## monoclinic ZrSnSe$_2$S$_2$ [C2], superlattice with a 1 + 1 repeat
DFT-PBEsol results
mean Se–neighbor distance (2 nearest neighbors): 2.542 Å
mean S–neighbor distance (2 nearest neighbors): 2.415 Å